| Compound | Symmetry | Method | Result |
|---|---|---|---|
| ordered Cs0.5Rb2.5AuGe4 | Pmm2, orthorhombic | GGA-PBEsol | cell volume 522.0 Å³; number of atoms in the cell 16 |
| Mo | Im-3m | r²SCAN | cell volume V 31.40 Å³; number of atoms in the cell 2; volume per atom 15.70 Å³ |
| HfTiCo3GeSi3 | Pm, monoclinic | GGA-PBE | unit cell volume (9 atoms) 122.6 Å³; volume per atom 13.62 Å³ |
| Re3SnGe2 | P6/mmm, hexagonal | HSE12s | cell volume 107.0 Å³; number of atoms in the cell 6 |
| Zn2HgTe3 | I-4m2, tetragonal | GGA-PBEsol | conventional cell volume 360.6 Å³; number of atoms in the cell 12 |
| Cs2MgIr8Al5Ge2 | I4/mmm, tetragonal | r2SCAN+rVV10 | unit cell volume 644.4 Å³; number of formula units Z 2; volume per atom 17.90 Å³ |
| ordered Na0.4Li0.6TaS2 | R3m, rhombohedral | r²SCAN | volume of the conventional unit cell (hexagonal axes, 60 atoms) 987.6 Å³; volume per atom 16.46 Å³ |
| C15H11ClO | P-1, triclinic | r2SCAN+rVV10 | unit cell volume 550.5 Å³; number of atoms in the cell 56; volume per atom 9.830 Å³ |
| Nd6Mg23Si | Fm-3m, cubic | r²SCAN | unit cell volume 3043 Å³; number of atoms in the cell 120 |
| NbNi7 | Fm-3m, cubic | GGA-PBEsol | unit cell volume (Z = 4) 357.4 Å³ |
| GeSc2Se2Te2 | Imm2 | GGA-PBE | volume of the unit cell (14 atoms) 374.4 Å³; volume per atom 26.74 Å³ |
| TaCo8 | I4/mmm | r2SCAN+rVV10 | cell volume V 202.8 Å³; number of atoms in the cell 18; volume per atom 11.27 Å³ |